tetragonal intermetallic Nb3Pd2 [I4/mmm, tetragonal] / r²SCAN / unit-cell parameter a: 2.792 Å / c lattice constant: 21.19 Å / crystal density: 9.887 g/cm³ / average distance from each atom to its closest neighbor: 2.792 Å; vs measured: Nb0.6Pd0.4 (alloy, α-Mn type, I-43m): density 10.2 g/cm³
orthorhombic cesium cobalt oxide Cs2Co2O5 [Cmcm, orthorhombic] / r²SCAN / formation energy from the elements: -1.3 eV/atom
tetragonal sodium calcium neptunium fluoride Na2CaNpF8 [I-4m2, tetragonal] / r2SCAN+U / V/N: 13 A^3/atom
K3Tl5Br8 [R-3m] / r2SCAN+rVV10 / average net Bader charge per K atom: 0.84 e / average net Bader charge per Tl atom: 0.67 e / average net Bader charge per Br atom: -0.73 e
cubic Co2SiO4 [Fd-3m, cubic] / r2SCAN+U / me*: 9.30 m_0
triclinic calcium cobalt vanadium oxide CaCo3V4O12 [P1, triclinic] / r2SCAN+U shifted to the HSE06 gap / refractive index n (λ → ∞): 2.58 / ε∞: 6.67 / refractive index at a wavelength of 589 nm: 2.93 / birefringence Δn at long wavelengths: 0.169 / 589 nm birefringence: 0.274 / energy at which direct absorption first reaches 1 per micrometre: 2.38 eV
tetragonal intermetallic ZrIr4Zn2Sn [P4/mmm, tetragonal] / r²SCAN / V/N: 15 A^3/atom
LaBiO4 [P21/c] / r2SCAN+D4 / formation energy from the elements: -2.2 eV/atom